DFT results

1. gallium nitride: evGW0 from r2SCAN minimum vertical QP gap in eigenvalue-only self-consistent GW with fixed W (evGW0) 3.64 eV; vs measured: band gap = 3.5 eV (wurtzite, 300 K)